Computed values

PBEsol predicts that LiP in P21/c has a conventional cell volume of 242.7 Å³ and a number of atoms in the cell of 16.

r2SCAN+SOC gives Ti2NbWN2 in P4mm a conventional cell volume (Z = 1) of 73.91 Å³.

r2SCAN+D3(BJ) predicts that magnesium yttrium telluride (MgY₂Te₄) in No. 166 has a conventional cell volume (hexagonal axes) of 672.4 Å³ and a number of formula units Z of 3.

r²SCAN predicts that lead ruthenium oxide (PbRuO₃) in No. 221 (remark: doubtful) has a conventional cell volume (Z = 1) of 62.22 Å³.

LDA gives the Fe-Co-Pd-Mn compound Fe₃CoPdMn in No. 156 a conventional cell volume of 67.23 Å³ and a number of atoms in the cell of 6.

HSEsol gives BeGeN₂ in No. 26 a conventional cell volume (8 atoms) of 71.84 Å³.

r²SCAN gives cobalt tin nitride (Co₃SnN) in No. 221 a conventional cell volume (5 atoms) of 56.90 Å³.

PBEsol predicts that indium carbide (In₃C₂) in No. 166 has a conventional cell volume (hexagonal axes) of 237.4 Å³, a number of atoms in the cell of 15 and a volume per atom of 15.83 Å³.

r2SCAN+rVV10 predicts that CsAg₂AtCl₂ in No. 11 has a conventional cell volume of 381.2 Å³ and a number of atoms in the cell of 12.

HSEsol predicts that Cd3ZnSe4 in P-43m has a conventional cell volume of 211.5 Å³, a number of atoms in the cell of 8 and a volume per atom of 26.44 Å³.

r²SCAN gives NaCa3Y4Ir16 in P-43m a conventional cell volume of 424.1 Å³ and a number of atoms in the cell of 24.

HSEsol gives γ-Cu₃Sn a conventional cell volume (16 atoms) of 222.5 Å³.